compound & symmetry & theory & formation energy per atom [eV/atom] \\
\hline
hexagonal ScZrCS & P63mc, hexagonal & DFT-r2SCAN & -1.54 \\
orthorhombic Mg2PtZn & Cmcm, orthorhombic & DFT-r2SCAN & -0.62 \\
monoclinic La6Ir3Se & P21/m, monoclinic & DFT-r2SCAN & -1.01 \\
SrSbO2I & Cmcm & r2SCAN+rVV10 & -2.10 \\
monoclinic Rb2TlI3 & C2/m, monoclinic & r2SCAN+rVV10 & -1.37 \\
Zr4Nb4Ni & Cmcm & DFT-r2SCAN & -0.02 \\
tetragonal Ce4GePo3 & I4/mmm, tetragonal & r2SCAN+rVV10 & -1.25 \\
cubic Fr2TlLuF6 & Fm-3m, cubic & DFT-r2SCAN & -3.31 \\